Calculated properties

Within HSE06 + SOC, holes in tetragonal Ca₃BN₃ [P4/mmm] is found to have a thermopower S with 1e+18 carriers/cm³ at 600 K of 660 uV/K, a thermopower S with 1e+19 carriers/cm³ at 600 K of 462 uV/K, a thermopower S with 1e+20 carriers/cm³ at 600 K of 264 uV/K and a thermopower S with 1e+21 carriers/cm³ at 600 K of 79 uV/K.